First-principles data

With PBEsol, we obtain for hexagonal CdSe (space group P6_3/mmc, No. 194) a volume of the unit cell (4 atoms) of 90.85 Å³.
Calculations on rhombohedral AsKO3 (space group R-3, No. 148) with HSE06 yield a unit cell volume (hexagonal axes, 30 atoms) of 396.0 Å³.
Calculations on rhombohedral Be2Se3TeZn2 (space group R3m, No. 160) with PBEsol yield a volume of the conventional unit cell (hexagonal axes) of 502.1 Å³ and a number of formula units Z of 3.
With SevenNet-0 (machine-learned potential), we obtain for Mg4SSeTe2 (space group C2/m) a unit cell volume of 369.1 Å³ and a number of formula units Z of 2.